First-principles data

r2SCAN with HSE06 band edges run on orthorhombic perovskite YGaO3, O-site vacancy (VO), Wyckoff position 8d at (0.2, 0.55, 0.7), chemical potential limit that minimizes the defect formation energy (remark: further charges may be stable) finished: defect formation energy ΔHD,q (q = +2, EF = EV) = -4.82 eV, defect formation energy ΔHD,q (q = +1, EF = EV) = -1.38 eV, defect formation energy ΔHD,q (q = 0, EF = EV) = 2.25 eV, defect formation energy ΔHD,q (q = -1, EF = EV) = 7.65 eV, defect formation energy ΔHD,q (q = -2, EF = EV) = 12.96 eV